Na2O8PbRu3 (R3m); r²SCAN; unit cell volume (hexagonal axes, 42 atoms): 547.3 Å³
K4Li2AlGaP4 (I222); MACE-MPA-0+D3(BJ) (machine-learned potential); unit cell volume: 530.9 Å³; number of formula units Z: 2
luzonite Al0.25Ga0.75As; PET-MAD-S 1.6 (machine-learned potential); unit cell volume: 182.7 Å³; number of atoms in the cell: 8
Ag2CdGeS4 (I-42m); r2SCAN+rVV10; unit cell volume: 362.5 Å³; number of formula units Z: 2; volume per atom: 22.65 Å³